Simulation summary

compound; symmetry; theory; distance to the next valence band [eV]
CsRbGa2As2O7; Imm2; DFT-r2SCAN; 0.33
AuLaSrTe3; #62; r²SCAN+rVV10; 0.00
HoDyK2O4; #10; DFT-r2SCAN; 0.00
CsPaOS2; P21/m; r²SCAN+rVV10; 0.14
BiCaSe2F; #129; r²SCAN+rVV10; 0.00
C32H32N2O3; C2; r²SCAN+rVV10; 0.08
Mg2SiSe4; #121; r²SCAN+rVV10; 0.35
AlBiBr6; #2; r²SCAN+rVV10; 0.00